DFT results

[r2SCAN] ScMgIn2 (P4/mmm): energy above hull = 0.0 meV/atom, cohesive energy = 3.07 eV/atom, states at Fermi level = 0.31 per eV per atom, unenhanced Sommerfeld coefficient = 2.96 mJ/(mol K²), density = 5.69 g/cm³
[r2SCAN] orthorhombic Ba2Mg2B2TeO10 (Cmce): vibrational entropy (50 K) = 22 J/(mol K), vibrational entropy (100 K) = 78 J/(mol K), vibrational entropy (200 K) = 201 J/(mol K), vibrational entropy (298 K) = 306 J/(mol K), vibrational entropy (600 K) = 544 J/(mol K), vibrational entropy (1000 K) = 743 J/(mol K)
[r2SCAN] rhombohedral CdAl4P4Se (R3m): vibrational entropy (50 K) = 25 J/(mol K), vibrational entropy (100 K) = 74 J/(mol K), vibrational entropy (200 K) = 172 J/(mol K), vibrational entropy (298 K) = 250 J/(mol K), vibrational entropy (600 K) = 410 J/(mol K), vibrational entropy (1000 K) = 534 J/(mol K)
[PBEsol+DMFT] ZrNbPt12Sb2 (I4/mmm): electronic heat capacity coefficient γ = 29.60 mJ/(mol K²)
[r2SCAN] Ga-alloyed CuBi (Ga site fraction 2/12 on the Bi sublattice) (remark: it fails the test of stability): volume change on forming from the elements = -4.94 %, heat of formation = 0.1001 eV/atom, energy above competing phases = 0.13 eV/atom
[r2SCAN] orthorhombic BaCuTe2O7 (Ama2): vibrational entropy (50 K) = 20 J/(mol K), vibrational entropy (100 K) = 66 J/(mol K), vibrational entropy (200 K) = 158 J/(mol K), vibrational entropy (298 K) = 235 J/(mol K), vibrational entropy (600 K) = 402 J/(mol K), vibrational entropy (1000 K) = 535 J/(mol K)
[r2SCAN] rhombohedral NaSr3PdO6 (R-3c): isochoric heat capacity (50 K) = 38 J/(mol K), isochoric heat capacity (100 K) = 108 J/(mol K), isochoric heat capacity (200 K) = 194 J/(mol K), isochoric heat capacity (298 K) = 230 J/(mol K), isochoric heat capacity (600 K) = 262 J/(mol K), isochoric heat capacity (1000 K) = 270 J/(mol K)
[r2SCAN+U] trigonal Ba3NiTa2O9 (barium nickel tantalate) (P-3m1): vibrational entropy (50 K) = 27 J/(mol K), vibrational entropy (100 K) = 98 J/(mol K), vibrational entropy (200 K) = 238 J/(mol K), vibrational entropy (298 K) = 351 J/(mol K), vibrational entropy (600 K) = 584 J/(mol K), vibrational entropy (1000 K) = 768 J/(mol K)
[r2SCAN] trigonal Hf2MnZn6 (P-3m1): energy above hull = 47 meV/atom, cohesive energy = 2.93 eV/atom, states at Fermi level = 0.53 per eV per atom, unenhanced Sommerfeld coefficient = 11.16 mJ/(mol K²), density = 9.46 g/cm³, formation energy with spin-orbit coupling = -0.180 eV/atom
[r2SCAN] orthorhombic Sc3Au11 (Immm): energy above hull = 177 meV/atom, cohesive energy = 3.99 eV/atom, states at Fermi level = 0.47 per eV per atom, unenhanced Sommerfeld coefficient = 15.7 mJ/(mol K²), density = 14.38 g/cm³, formation energy with spin-orbit coupling = -0.452 eV/atom
[PBEsol+DMFT] Co2NiCu (P4mm): electronic heat capacity coefficient γ = 62.80 mJ/(mol K²)
[PBEsol+DMFT] hexagonal Mn4GaC2As (P-6m2), P = 4.5 GPa: electronic heat capacity coefficient γ = 144.08 mJ/(mol K²)